DFT results

- La(CO3)F (No. 189): r2SCAN+rVV10 maximum acousto-optical figure of merit n⁶p²/(ρv³) for longitudinal sound waves 0.54 10⁻¹⁵ s³/kg, maximum Brillouin figure of merit n⁷p²/(ρv) 31.9 10⁻⁹ m² s/kg, pressure coefficient of the mean refractive index 2.33 10⁻³ per GPa, highest photoelastic stress coefficient 2.20 per TPa
- chalcopyrite ZnSiAs2 (I-42d): r2SCAN+rVV10 maximum acousto-optical figure of merit n⁶p²/(ρv³) for longitudinal sound waves 42.93 10⁻¹⁵ s³/kg, maximum Brillouin figure of merit n⁷p²/(ρv) 179.7 10⁻⁹ m² s/kg, pressure coefficient of the mean refractive index -12.55 10⁻³ per GPa, highest photoelastic stress coefficient 29.9 per TPa
- AuIn5Se4S4 (Cmm2): r2SCAN+rVV10 maximum acousto-optical figure of merit n⁶p²/(ρv³) for longitudinal sound waves 79.14 10⁻¹⁵ s³/kg, maximum Brillouin figure of merit n⁷p²/(ρv) 1753 10⁻⁹ m² s/kg, pressure coefficient of the mean refractive index 33.45 10⁻³ per GPa, highest photoelastic stress coefficient 27.11 per TPa
- CaZn2P2 (P-3m1): r2SCAN+rVV10 maximum acousto-optical figure of merit n⁶p²/(ρv³) for longitudinal sound waves 8.68 10⁻¹⁵ s³/kg, maximum Brillouin figure of merit n⁷p²/(ρv) 608 10⁻⁹ m² s/kg, pressure coefficient of the mean refractive index 2.36 10⁻³ per GPa, highest photoelastic stress coefficient 19.95 per TPa